1. SbGa3N3As (P3m1): DFT-r2SCAN frequency of the lowest Γ-point optical mode (negative values denote imaginary frequencies) 15.99 cm⁻¹
2. CaPd12Bi3 (P4/mmm, #123): DFT-r2SCAN ρλ product along the least favorable axis 67.2 ×10⁻¹⁶ Ω m²
3. Hf4NiPt (I422): DFT-r2SCAN volume-normalised absorption cross-section of a small spherical particle in water over 400–700 nm 17 μm²/μm³, volume-normalised absorption cross-section of a small spherical particle in water over 700–1350 nm 4.1 μm²/μm³
4. L21 Cu2ZnAl: DFT-r2SCAN unscreened free-electron (Drude) plasma energy 8.54 eV, lowest plasmon frequency 1.59 eV, transparency bandwidth above the plasmon resonance 0.00 eV, solar absorptance of an opaque sample 29 %, luminous transmittance of a 10 nm thick film 15 %, mean imaginary part of the interband dielectric function from 800 to 2500 nm 0.46